Calculated properties

Al2PtTi3C [Fd-3m] was studied in r2SCAN, where its energy above hull equals 0.0 meV/atom, its cohesive energy equals 5.89 eV/atom, its states at Fermi level equals 0.85 per eV per atom, its unenhanced Sommerfeld coefficient equals 13.93 mJ/(mol K²), its density equals 6.88 g/cm³ and its formation energy with spin-orbit coupling equals -0.959 eV/atom.
Within r2SCAN, harmonic, NiKF5 [P212121] is found to have a ratio of the lowest phonon gap's upper edge to its lower (1 if there is no gap) by r2SCAN of 1.17, a zero-point energy by r2SCAN of 57.3 meV per atom and a vibrational entropy at 298 K by r2SCAN of 170.8 J/(mol K).
amorphous 75ZnO–25In2O3 (mol%) was studied in r2SCAN+rVV10 (remark: a learned potential made the glass), where its vibrational entropy at 300 K equals 2.81 k_B per atom and its zero-point energy equals 58.0 meV/atom.
Within r2SCAN, InY2 [P-62m] is found to have an energy above hull of 11 meV/atom, a cohesive energy of 4.03 eV/atom, a states at Fermi level of 0.63 per eV per atom, an unenhanced Sommerfeld coefficient of 4.47 mJ/(mol K²) and a density of 5.47 g/cm³.
a-Ge15Te50Se35 was studied in r2SCAN+rVV10 (remark: a learned potential made the glass), where its vibrational entropy at 300 K equals 5.57 k_B per atom and its zero-point energy equals 22.1 meV/atom.
Within PBEsol+DMFT, the (10-10) surface of La2RuCo3 [P63/mmc] (8.9 Å film) is found to have an electronic heat capacity coefficient γ of 60.18 mJ/(mol K²).
Within PBEsol+DMFT, PtMn2Mo [C2/m] is found to have an electronic heat capacity coefficient γ of 29.832 mJ/(mol K²).
Within r2SCAN+U, GaCrSbO6 [P42nm] is found to have an isochoric heat capacity (50 K) of 12.6 J/(mol K), an isochoric heat capacity (100 K) of 51.3 J/(mol K), an isochoric heat capacity (200 K) of 120.6 J/(mol K), an isochoric heat capacity (298 K) of 161.1 J/(mol K), an isochoric heat capacity (600 K) of 204.3 J/(mol K) and an isochoric heat capacity (1000 K) of 216.9 J/(mol K).
Within r2SCAN, Pd7La3B2 [R-3m] is found to have an energy above hull of 121 meV/atom, a cohesive energy of 5.08 eV/atom, a states at Fermi level of 0.57 per eV per atom, an unenhanced Sommerfeld coefficient of 16.2 mJ/(mol K²) and a density of 9.44 g/cm³.
PbCs6S4 [P63mc] was studied in r2SCAN+rVV10, where its vibrational entropy (50 K) equals 144 J/(mol K), its vibrational entropy (100 K) equals 286 J/(mol K), its vibrational entropy (200 K) equals 460 J/(mol K), its vibrational entropy (298 K) equals 565 J/(mol K), its vibrational entropy (600 K) equals 756 J/(mol K) and its vibrational entropy (1000 K) equals 895 J/(mol K).
Within r2SCAN+rVV10, Ta2CuS4 [P3m1] is found to have an energy above hull of 30 meV/atom, a cohesive energy of 5.80 eV/atom, a states at Fermi level of 0.31 per eV per atom, an unenhanced Sommerfeld coefficient of 5.18 mJ/(mol K²), a density of 7.47 g/cm³ and a formation energy with spin-orbit coupling of -1.063 eV/atom.
MgHgS2 [P3m1] was studied in PET-OMAD-S (machine-learned potential), where its lowest optical phonon at the zone centre (negative if imaginary) equals 41.44 cm⁻¹, its mean linear thermal expansion coefficient at 300 K equals 3.984 10⁻⁶/K, its thermal expansion coefficient across the c axis at 300 K equals 1.892 10⁻⁶/K, its thermal expansion coefficient along the c axis at 300 K equals 8.170 10⁻⁶/K, its mean Grüneisen parameter at 300 K equals 0.429 and its heat capacity at constant pressure at 300 K equals 91.36 J/(mol K).
Ti2NbIn2 [C2/m] was studied in r2SCAN, where its energy above hull equals 83 meV/atom, its cohesive energy equals 4.26 eV/atom, its states at Fermi level equals 0.73 per eV per atom, its unenhanced Sommerfeld coefficient equals 8.65 mJ/(mol K²) and its density equals 7.29 g/cm³.
Zn3Cs2GeAs4 [C222] was studied in r2SCAN+rVV10, where its energy above hull equals 0.0 meV/atom, its cohesive energy equals 2.73 eV/atom, its states at Fermi level equals 0.08 per eV per atom, its unenhanced Sommerfeld coefficient equals 1.9 mJ/(mol K²) and its density equals 5.41 g/cm³.
Within r2SCAN, VK3O3S [P21/m] is found to have a vibrational entropy (50 K) of 28.8 J/(mol K), a vibrational entropy (100 K) of 86.4 J/(mol K), a vibrational entropy (200 K) of 177.6 J/(mol K), a vibrational entropy (298 K) of 240.8 J/(mol K), a vibrational entropy (600 K) of 366.4 J/(mol K) and a vibrational entropy (1000 K) of 464.8 J/(mol K).
Within r2SCAN+rVV10, Pd2Bi5 [C2/c] is found to have an energy above hull of 77 meV/atom, a cohesive energy of 3.20 eV/atom, a states at Fermi level of 0.45 per eV per atom, an unenhanced Sommerfeld coefficient of 7.42 mJ/(mol K²), a density of 11.58 g/cm³ and a formation energy with spin-orbit coupling of -0.083 eV/atom.
Ni4Ca3LiH12 [Im-3m] (element: Li) was studied in a learned potential, harmonic, at constant volume, on a structure that the potential relaxed and DFT didn't, where its harmonic heat capacity at 298 K by a learned potential equals 252 J/(mol K).
Within r2SCAN, triclinic CuWO4 [P-1] is found to have an isochoric heat capacity (50 K) of 17.4 J/(mol K), an isochoric heat capacity (100 K) of 46.2 J/(mol K), an isochoric heat capacity (200 K) of 87.6 J/(mol K), an isochoric heat capacity (298 K) of 110.4 J/(mol K), an isochoric heat capacity (600 K) of 136.8 J/(mol K) and an isochoric heat capacity (1000 K) of 144.6 J/(mol K).
Within PBEsol+DMFT, NiAu5Sb [P4/mmm] is found to have an electronic heat capacity coefficient γ of 14.035 mJ/(mol K²).
Within harmonic phonons (r2SCAN+U, with PBEsol+U's Born charges), PbV4O9 [P4/n] is found to have a ratio of the lowest phonon gap's upper edge to its lower (1 if there is no gap) by r2SCAN+U of 1.39, a zero-point energy by r2SCAN+U of 71.6 meV per atom, a vibrational entropy at 298 K by r2SCAN+U of 281 J/(mol K) and a harmonic heat capacity at 298 K by r2SCAN+U of 259 J/(mol K).
Sn2Ag2Te3 [P21/c] was studied in r2SCAN+rVV10, where its energy above hull equals 103 meV/atom, its cohesive energy equals 3.07 eV/atom, its states at Fermi level equals 0.05 per eV per atom, its unenhanced Sommerfeld coefficient equals 0.84 mJ/(mol K²), its density equals 6.85 g/cm³ and its formation energy with spin-orbit coupling equals -0.088 eV/atom.
IrBiS [P213] was studied in r2SCAN, where its vibrational entropy (50 K) equals 9.6 J/(mol K), its vibrational entropy (100 K) equals 31.5 J/(mol K), its vibrational entropy (200 K) equals 69.6 J/(mol K), its vibrational entropy (298 K) equals 96.0 J/(mol K), its vibrational entropy (600 K) equals 146.1 J/(mol K) and its vibrational entropy (1000 K) equals 183.9 J/(mol K).
Within r2SCAN, BaO2 [C2/c] is found to have a vibrational entropy (50 K) of 9.6 J/(mol K), a vibrational entropy (100 K) of 30.9 J/(mol K), a vibrational entropy (200 K) of 66.3 J/(mol K), a vibrational entropy (298 K) of 90.9 J/(mol K), a vibrational entropy (600 K) of 138.6 J/(mol K) and a vibrational entropy (1000 K) of 175.5 J/(mol K). In experiments on BaO2 (I4/mmm), the standard entropy is 93.1 J/(mol K) (298 K).
Al2CuTi [P4/mmm] was studied in r2SCAN, where its lowest optical phonon at the zone centre (negative if imaginary) equals 171.6 cm⁻¹, its mean linear thermal expansion coefficient at 300 K equals 11.11 10⁻⁶/K, its mean Grüneisen parameter at 300 K equals 1.632, its heat capacity at constant pressure at 300 K equals 91.44 J/(mol K) and its entropy at 298.15 K equals 101.44 J/(mol K).